Computed values

According to r²SCAN+rVV10, Cs3GeTe3 in C2/c has a volume of the conventional unit cell of 2438 Å³ and a number of formula units Z of 8. At the r²SCAN level, triclinic Ca1 O6 Pr1 Sb1 Sr1 in P1̄ shows a volume of the conventional unit cell (20 atoms) of 288.8 Å³. At the PBE+D3(BJ) level, trigonal Ga1 In1 S2 in P3̄m1 shows a volume of the conventional unit cell of 190.6 Å³ and a number of formula units Z of 2. According to PET-OMat-S (machine-learned potential), trigonal Co6 Ge2 Si4 Zr1 in P3m1 has a cell volume V of 161.8 Å³ and a number of formula units Z of 1. At the SevenNet-0 (machine-learned potential) level, Mn in Im-3m shows a volume of the conventional unit cell of 22.05 Å³, a number of atoms in the cell of 2 and a volume per atom of 11.03 Å³. According to GGA-PBE, tetragonal Ge2 Hf3 in P4/mbm has a unit cell volume of 190.2 Å³ and a number of atoms in the cell of 10. At the GGA-PBEsol level, cubic HfO2 in Fm-3m shows a conventional cell volume of 126.5 Å³ and a number of atoms in the cell of 12. According to r²SCAN+rVV10, C16H48Si8 in P-1 has a unit cell volume of 705.6 Å³ and a number of formula units Z of 1. At the HSE level, tetragonal Fe1 Hf4 Zn1 in P4/mmm shows a cell volume of 112.6 Å³ and a number of atoms in the cell of 6. According to r²SCAN+rVV10, triclinic O8 Se1 Te3 in P1̄ has a cell volume V (24 atoms) of 349.7 Å³. According to r²SCAN, trigonal Mo2 O7 Rb2 in P3̄m1 has a cell volume V of 263.2 Å³ and a number of formula units Z of 1. According to r²SCAN+rVV10, rhombohedral Ag1 Cl2 Cu1 in R3m has a cell volume (hexagonal axes, 24 atoms) of 486.0 Å³. At the r²SCAN level, rhombohedral Ga1 Ir3 La2 in R3̄m shows a cell volume (hexagonal axes, 18 atoms) of 344.7 Å³. At the GGA-PBEsol level, tetragonal Cu2 O1 Se1 in I4̄2d shows a unit cell volume (16 atoms) of 235.2 Å³. According to MACE-MPA-0 (machine-learned potential), tetragonal Si4 Ta1 W1 in P4/mmm has a unit-cell volume (Z = 1) of 83.55 Å³. At the r²SCAN level, monoclinic Ge1 O6 Pb2 Si1 in P2₁/m shows a cell volume V of 315.4 Å³, a number of formula units Z of 2 and a volume per atom of 15.77 Å³. At the r²SCAN level, monoclinic N3 Re1 Sr2 in C2/c shows a cell volume of 767.0 Å³ and a number of atoms in the cell of 48. According to GFN1-xTB (tight binding), SiC in Ama2 (remark: doubtful: it relaxed to a cell whose proportions differ from the given one's by over 8%) has a unit-cell volume of 192.0 Å³ and a number of atoms in the cell of 16. At the r²SCAN level, tetragonal Ca2 Pt4 Sn3 Zn1 in P4̄m2 shows a unit cell volume of 213.0 Å³ and a number of formula units Z of 1. According to r²SCAN, SrCu2GeS4 in I-42m has a volume of the unit cell (16 atoms) of 325.9 Å³. At the AM05 level, tetragonal Ag1 Au2 In1 in P4/mmm shows a cell volume of 72.53 Å³, a number of atoms in the cell of 4 and a volume per atom of 18.13 Å³. At the DFT-LDA level, orthorhombic Ge2 Ni1 Pt1 in Pmn2₁ shows a cell volume V (8 atoms) of 115.3 Å³. At the r²SCAN level, BaZrAsPO8 in Cm shows a unit cell volume of 372.2 Å³ and a number of formula units Z of 2. According to r²SCAN, cubic Mg1 N1 Ti3 in Pm3̄m has a cell volume V of 72.95 Å³ and a number of formula units Z of 1.